Calculated properties

B2 CdAu, gold-197 Mössbauer spectra by DFT-r2SCAN → quadrupole splitting (QS) at the Au site 0.00 mm/s